First-principles data

crystal & symmetry & theory & cell volume V (Z = 4) [Å³] \\
\hline
Cu1 Fe1 O5 P1 & C2/c & r2SCAN & 344.3 \\